Computed values

[r2SCAN+U] Tutton's salt Cs₂Mn(SO₄)₂·6H₂O: vibrational entropy (50 K) = 81 J/(mol K), vibrational entropy (100 K) = 198 J/(mol K), vibrational entropy (200 K) = 391 J/(mol K), vibrational entropy (298 K) = 539 J/(mol K), vibrational entropy (600 K) = 884 J/(mol K), vibrational entropy (1000 K) = 1194 J/(mol K)
[DFT-r2SCAN] Y5ZrIr6 in Cmmm: energy above hull = 25 meV/atom, cohesive energy = 6.62 eV/atom, states at Fermi level = 0.36 per eV per atom, unenhanced Sommerfeld coefficient = 10.2 mJ/(mol K²), density = 11.94 g/cm³, formation energy with spin-orbit coupling = -0.845 eV/atom
[DFT-r2SCAN] G-phase Zr₆Co₇Al₁₆: vibrational entropy (50 K) = 29 J/(mol K), vibrational entropy (100 K) = 160 J/(mol K), vibrational entropy (200 K) = 464 J/(mol K), vibrational entropy (298 K) = 705 J/(mol K), vibrational entropy (600 K) = 1174 J/(mol K), vibrational entropy (1000 K) = 1537 J/(mol K)
[DFT-r2SCAN] Al4 Ga1 Pt3 Y2 in P4̄m2: energy above hull = 47 meV/atom, cohesive energy = 5.31 eV/atom, states at Fermi level = 0.56 per eV per atom, unenhanced Sommerfeld coefficient = 13.3 mJ/(mol K²), density = 8.48 g/cm³, formation energy with spin-orbit coupling = -1.055 eV/atom
[PBEsol+DMFT] Au2 Nb1 Pd6 in Immm: electronic heat capacity coefficient γ = 8.469 mJ/(mol K²)
[PBEsol+DMFT] Hf2MnRh in P4/mmm, (110) surface, 4.5 Å film: electronic heat capacity coefficient γ = 45.64 mJ/(mol K²)
[DFT-r2SCAN] Ba3InCl3F6 in P63/m: isochoric heat capacity (50 K) = 95 J/(mol K), isochoric heat capacity (100 K) = 191 J/(mol K), isochoric heat capacity (200 K) = 270 J/(mol K), isochoric heat capacity (298 K) = 298 J/(mol K), isochoric heat capacity (600 K) = 317 J/(mol K), isochoric heat capacity (1000 K) = 321 J/(mol K)
[DFT-r2SCAN] TiNbPt2 in P4/mmm: energy above hull = 13 meV/atom, cohesive energy = 6.46 eV/atom, states at Fermi level = 0.63 per eV per atom, unenhanced Sommerfeld coefficient = 5.92 mJ/(mol K²), density = 13.99 g/cm³, formation energy with spin-orbit coupling = -0.839 eV/atom
[r2SCAN+rVV10] Pd1 Ta1 Te5 in Cmcm: energy above hull = 0.0 meV/atom, cohesive energy = 3.98 eV/atom, states at Fermi level = 0.24 per eV per atom, unenhanced Sommerfeld coefficient = 3.99 mJ/(mol K²), density = 7.81 g/cm³, formation energy with spin-orbit coupling = -0.359 eV/atom
[r2SCAN+rVV10] MnTeSe4 in C2/m: vibrational entropy (50 K) = 32.4 J/(mol K), vibrational entropy (100 K) = 90.6 J/(mol K), vibrational entropy (200 K) = 177.0 J/(mol K), vibrational entropy (298 K) = 233.4 J/(mol K), vibrational entropy (600 K) = 335.4 J/(mol K), vibrational entropy (1000 K) = 411.6 J/(mol K)
[DFT-r2SCAN] Pt2 Tm1 in Fd3̄m (remark: 4f levels left out): energy above hull = 76 meV/atom, states at Fermi level = 0.56 per eV per atom, unenhanced Sommerfeld coefficient = 3.96 mJ/(mol K²), density = 17.02 g/cm³, formation energy with spin-orbit coupling = -1.180 eV/atom
[PBEsol+DMFT at 600 K with a fixed double counting] C1 Si1 Ti3 in Cmcm: magnetic ions' share of the states at the poorer edge of the gap by DMFT, taken as 0 if there is no gap or a wide band sets it = 0.00 %, electronic heat capacity coefficient by DMFT = 9.15 mJ/(mol K²)
[DFT-r2SCAN] B2 Ca1 La1 Pt8 in P6/mmm: energy above hull = 0.0 meV/atom, cohesive energy = 6.17 eV/atom, states at Fermi level = 0.30 per eV per atom, unenhanced Sommerfeld coefficient = 8.4 mJ/(mol K²), density = 14.87 g/cm³, formation energy with spin-orbit coupling = -0.818 eV/atom
[DFT-r2SCAN] Au2 Gd2 Sn1 in P4/mbm: energy above hull = 35 meV/atom, cohesive energy = 4.49 eV/atom, states at Fermi level = 0.41 per eV per atom, unenhanced Sommerfeld coefficient = 4.80 mJ/(mol K²), density = 11.44 g/cm³, formation energy with spin-orbit coupling = -0.887 eV/atom
[DFT-r2SCAN] Co5Ir3 in Cmmm: energy above hull = 61 meV/atom, cohesive energy = 5.56 eV/atom, states at Fermi level = 0.82 per eV per atom, unenhanced Sommerfeld coefficient = 15.52 mJ/(mol K²), density = 14.46 g/cm³, formation energy with spin-orbit coupling = 0.058 eV/atom
[r2SCAN, harmonic] Hg1 S1 Se1 Zn1 in R3m, element: Hg: ratio of the lowest phonon gap's upper edge to its lower (1 if there is no gap) by r2SCAN = 1.14, zero-point energy by r2SCAN = 28.0 meV per atom, vibrational entropy at 298 K by r2SCAN = 160.8 J/(mol K), mean frequency of Hg's vibrations by r2SCAN = 58 cm⁻¹, mean force constant of Hg by r2SCAN = 71 N/m, root-mean-square displacement of Hg along one axis at 0 K by r2SCAN = 0.0468 Å
[DFT-r2SCAN] Ba4 O8 Rh1 Sb1 in Cmmm: isochoric heat capacity (50 K) = 67 J/(mol K), isochoric heat capacity (100 K) = 158 J/(mol K), isochoric heat capacity (200 K) = 253 J/(mol K), isochoric heat capacity (298 K) = 294 J/(mol K), isochoric heat capacity (600 K) = 333 J/(mol K), isochoric heat capacity (1000 K) = 343 J/(mol K)
[DFT-r2SCAN] Fe3Ta2Se8 in Pbam: energy above hull = 57 meV/atom, cohesive energy = 4.46 eV/atom, states at Fermi level = 0.18 per eV per atom, unenhanced Sommerfeld coefficient = 5.6 mJ/(mol K²), density = 6.73 g/cm³, formation energy with spin-orbit coupling = -0.601 eV/atom
[PBEsol+DMFT] Ga1 Ge2 Ni1 Sr1 in I4mm, with the lattice vectors of SrNiSnGe₂: electronic heat capacity coefficient γ = 4.045 mJ/(mol K²)
[PBEsol+DMFT] Al5MoRh4 in P4/mmm, on the lattice of Ti5MoRh4: electronic heat capacity coefficient γ = 22.97 mJ/(mol K²)
[DFT-r2SCAN] Y2RuAu in P4/mmm: energy above hull = 0.0 meV/atom, cohesive energy = 5.16 eV/atom, states at Fermi level = 0.54 per eV per atom, unenhanced Sommerfeld coefficient = 5.08 mJ/(mol K²), density = 9.28 g/cm³, formation energy with spin-orbit coupling = -0.680 eV/atom
[r2SCAN+rVV10] Ag2 Ge1 Hg1 S2 Te2 in Fmm2: energy above hull = 71 meV/atom, cohesive energy = 2.94 eV/atom, states at Fermi level = 0.01 per eV per atom, unenhanced Sommerfeld coefficient = 0.16 mJ/(mol K²), density = 6.20 g/cm³, formation energy with spin-orbit coupling = -0.149 eV/atom
[DFT-r2SCAN] terbium ruthenate (Tb2Ru2O7) in Fd3̄m: isochoric heat capacity (50 K) = 33 J/(mol K), isochoric heat capacity (100 K) = 86 J/(mol K), isochoric heat capacity (200 K) = 168 J/(mol K), isochoric heat capacity (298 K) = 212 J/(mol K), isochoric heat capacity (600 K) = 255 J/(mol K), isochoric heat capacity (1000 K) = 267 J/(mol K)
[DFT-r2SCAN] C2 Ge1 Se1 Ti4 in P6̄m2: energy above hull = 23 meV/atom, cohesive energy = 6.08 eV/atom, states at Fermi level = 0.40 per eV per atom, unenhanced Sommerfeld coefficient = 7.60 mJ/(mol K²), density = 5.69 g/cm³